First-principles data

Q: What does WC give for Mo3Rh2Cu3 (space group No. 115)?
A: The volume of the conventional unit cell is 109.1 Å³ and the number of formula units Z is 1.

Q: What does DFT (PBEsol) give for Ir2RhCu21 (space group No. 10)?
A: The volume of the conventional unit cell is 281.2 Å³, the number of formula units Z is 1 and the volume per atom is 11.72 Å³.

Task: estimate the MACE-MPA-0 (machine-learned potential) result for ZnCd2HgS3Se (space group No. 6).
Answer: volume of the conventional unit cell (8 atoms) 206.1 Å³

Task: estimate the r²SCAN+rVV10 result for CsNb3SnSb2 (space group No. 164).
Answer: volume of the conventional unit cell (14 atoms) 379.4 Å³

Q: What does r2SCAN meta-GGA give for BaPd3Sb4 (space group No. 63)?
A: The volume of the conventional unit cell (Z = 4) is 832.3 Å³.

Task: estimate the HSE06 hybrid DFT result for LiAl5O8 (space group P4332).
Answer: volume of the conventional unit cell 492.8 Å³ and number of atoms in the cell 56

Task: estimate the HSE06 hybrid DFT result for Cs2TlAs (space group Amm2).
Answer: volume of the conventional unit cell (8 atoms) 359.6 Å³ and volume per atom 44.94 Å³

Task: estimate the r²SCAN+U result for Pb2CdPuO6 (space group C2/m).
Answer: volume of the conventional unit cell 311.2 Å³ and number of atoms in the cell 20

Task: estimate the r2SCAN meta-GGA result for HfSSe (space group R3m).
Answer: volume of the conventional unit cell (hexagonal axes, Z = 12) 878.5 Å³

Task: estimate the PET-OMat-S (machine-learned potential) result for RuCoNiAl3 (space group No. 156).
Answer: volume of the conventional unit cell (6 atoms) 74.46 Å³

Q: What does HSEsol give for monoclinic double perovskite strontium yttrium niobate?
A: The volume of the conventional unit cell is 273.2 Å³ and the number of formula units Z is 2.

Task: estimate the WC result for Sc4CSe3 (space group No. 65).
Answer: volume of the conventional unit cell 286.7 Å³ and number of formula units Z 2

Q: What does GFN1-xTB (tight binding) give for Sn3SiGe4 (space group No. 215)?
A: The volume of the conventional unit cell is 213.4 Å³ and the number of formula units Z is 1.

Q: What does r2SCAN meta-GGA give for Ba6Sc2Ga4O15 (space group No. 13)?
A: The volume of the conventional unit cell is 833.2 Å³ and the number of formula units Z is 2.

Q: What does DFT (PBEsol) give for L10 PtFe (remark: not the ground state)?
A: The volume of the conventional unit cell (Z = 1) is 26.62 Å³.

Task: estimate the DFT-LDA result for NaLiTiF6 (space group No. 149).
Answer: volume of the conventional unit cell (Z = 1) 97.29 Å³

Q: What does r²SCAN+rVV10 give for Mg3GeTe4 (space group No. 166)?
A: The volume of the conventional unit cell (hexagonal axes, 24 atoms) is 629.8 Å³.

Q: What does r²SCAN+U give for FrFe2Cl7 (space group R-3m)?
A: The volume of the conventional unit cell (hexagonal axes, Z = 3) is 1007 Å³ and the volume per atom is 33.56 Å³.

Q: What does DFT (PBE) give for PdI4Cl2 (space group No. 109)?
A: The volume of the conventional unit cell (28 atoms) is 3378 Å³.

Task: estimate the r2SCAN meta-GGA result for CsK2Sb (space group Fm-3m).
Answer: volume of the conventional unit cell 644.6 Å³ and number of formula units Z 4

Task: estimate the r²SCAN+rVV10 result for TlZn4AsSe4 (space group No. 44).
Answer: volume of the conventional unit cell (Z = 2) 478.8 Å³

Task: estimate the r2SCAN meta-GGA result for Sr2Cu2US5 (space group No. 12).
Answer: volume of the conventional unit cell (20 atoms) 435.6 Å³

Task: estimate the HSE06 hybrid DFT result for CuSnF6 (space group P-1).
Answer: volume of the conventional unit cell (Z = 1) 114.1 Å³

Q: What does r2SCAN meta-GGA give for Ba3Mg6Pt2Cu4 (space group I4/mmm)?
A: The volume of the conventional unit cell is 696.9 Å³ and the number of formula units Z is 2.